r2SCAN+rVV10 run on SnAs2Te4 [R-3m] finished: cell volume (hexagonal axes) = 610.9 Å³, number of atoms in the cell = 21